DFT results

PbZnGeO4 (Cc)
functional: HSE06 with spin-orbit coupling
share of the conduction edge's spins on one axis in HSE06: 100 %
spin splitting at the conduction edge in HSE06: 202 meV
band gap with spin-orbit coupling in HSE06: 4.51 eV
share of the valence edge's spins on one axis in HSE06: 67 %
spin splitting at the valence edge in HSE06: 14 meV
Rashba coefficient of the conduction edge in HSE06: 1.04 eV Å

CoGa2O4 (Fd-3m)
functional: r2SCAN+U
largest atomic moment: 2.52 μB
magnetisation: 0.00 T
lead of parallel spins over the best other order: -8.9 meV per magnetic atom

CsCl-type IrAl
functional: PBEsol
lattice constant a: 2.991 Å
density: 13.61 g/cm³
mean distance to the nearest neighbour: 2.590 Å
shortest distance from Ir to its first shell of neighbours: 2.590 Å
longest distance from Ir to its first shell of neighbours: 2.590 Å
experimental value: a = 2.977 Å (B2), density = 13.709 g/cm³ (X-ray)

FeSi2 (P4/mmm)
functional: r²SCAN
remark: the magnetic order is undecided
net magnetic moment: 0.05 μB/atom